Simulation summary

Task: estimate the r2SCAN result for Lu3SnC (Pm-3m).
Answer: bulk modulus 97 GPa

Q: What does r2SCAN give for Sr2(PO4)F (I-42d)?
A: The formation energy is -3.32 eV/atom.

Task: estimate the HSE06 result for RbNbBr3Cl3 (R3).
Answer: theoretical least direct gap 2.63 eV

Task: estimate the r²SCAN+U result for Fe2SbO6 (P42/mnm).
Answer: formation energy -1.53 eV/atom

As measured, SiO2 (hexagonal) has a density of 2650 kg/m³ (298 K).
Task: estimate the r²SCAN+D4 result for SiO2 (I-42d).
Answer: density 2.29 g/cm³ and energy above competing phases 16 meV/atom

In experiments on unstrained B (β-rhombohedral, R-3m), the hole mass is 1.8 m_e.
Task: estimate the r²SCAN+rVV10 result for alpha-B (R-3m) (biaxial ε_∥ = -1%, (0001) plane).
Answer: hole mass (harmonic mean over directions) 0.261 m_e, energy relative to the unstrained cell 2.779 meV/atom and mean in-plane stress, positive in tension -6.051 GPa

In experiments on Sb2O3 (Fd-3m), the band gap is 4.2 eV (senarmontite). In experiments on Sb2O3 (orthorhombic, Pccn), the optical gap is 3.3 eV.
Q: What does HSE06 give for alpha-Sb2O3?
A: The theoretical least direct gap is 4.50 eV and the theoretical band gap with spin-orbit coupling is 4.22 eV.

Task: estimate the LDA result for AlBN2 (P-4m2) (+3% [001]/[100] shear strain) (remark: doubtful).
Answer: hole mass (harmonic mean over directions) 1.392 m_e